DFT-r2SCAN gives Ir2Mg8Sn (space group Immm) a CIELAB lightness L* of 79, an a* value of 0.00, a CIELAB yellow-blue coordinate b* of -3 and a C* of 3. DFT-r2SCAN predicts that Ga2MnTi6 (space group P-62m) has an atomic volume of 16.2 Å³/atom. r2SCAN+rVV10 predicts that a neutral O vacancy in beta-TeO2 (space group Pbca) (site 8c at 0.02 0.21 0.33, O-rich) has an unrelaxed defect formation energy of 3.51 eV and a total moment difference (final − initial) of 0.0 μ_B. r2SCAN+U predicts that cobalt(III) fluoride (CoF3) (space group P4/mbm) has a minimum cobalt–fluorine bond distance d_min of 1.84 Å.